- Y2NiZnSi2 (Pmm2), at 7.5 GPa: r2SCAN+rVV10 density of electronic states g(E) within roughly 0.2 eV on either side of the Fermi level 0.566 states/eV per atom
- C5H8LiNO4 (P1): r²SCAN (remark: signs depend on the cell's orientation) second-harmonic generation coefficient d22 -1.13 pm/V, second-harmonic generation coefficient d16 0.90 pm/V, second-harmonic generation coefficient d12 -0.48 pm/V, second-harmonic generation coefficient d14 -0.41 pm/V, second-harmonic generation coefficient d31 0.20 pm/V, second-harmonic generation coefficient d33 -0.17 pm/V
- Bi3Pd12Zr (P4/mmm): r²SCAN lightness in the CIE L*a*b* color space 83, color coordinate a* -2, b* coordinate in CIELAB colour space 3, chroma C* 4
- GeMoP3Ta3 (Amm2): HSE calculated band gap 0.00 eV